DFT results

1. CaBa4Se3S2 (Cm, No. 8): DFT-PBEsol theoretical band-gap energy 1.90 eV
2. copper indium diselenide (CuInSe2) (P3m1, No. 156): r2SCAN+SOC theoretical band-gap energy 0.00 eV; vs experimental value: CuInSe2 (chalcopyrite, I-42d): band gap = 1.05 eV